{"compound": "orthorhombic Co2NbSi", "space_group": "No. 36", "method": "r2SCAN", "largest site-resolved magnetic moment [μ_B]": 1.18, "magnetic polarization J [T]": 0.00, "Fermi-level spin polarization magnitude [%]": 0.00, "energy gain of the FM state over the most stable alternative spin configuration [meV per magnetic atom]": -15}
{"compound": "cubic Ba6Mg19Al4", "space_group": "No. 216", "method": "r2SCAN", "remark": "the magnetic order is undecided", "largest site-resolved magnetic moment [μ_B]": 0.03, "magnetic polarization J [T]": 0.01, "Fermi-level spin polarization magnitude [%]": 3}
{"compound": "FeSn2SbO8", "space_group": "Immm", "method": "r2SCAN+U", "largest site-resolved magnetic moment [μ_B]": 4.02, "magnetic polarization J [T]": 0.00, "energy gain of the FM state over the most stable alternative spin configuration [meV per magnetic atom]": -19}
{"compound": "cubic Ti12Mn12N5", "space_group": "No. 216", "method": "PBEsol", "largest site-resolved magnetic moment [μ_B]": 0.89, "magnetic polarization J [T]": 0.07, "Fermi-level spin polarization magnitude [%]": 6, "energy gain of the FM state over the most stable alternative spin configuration [meV per magnetic atom]": -8}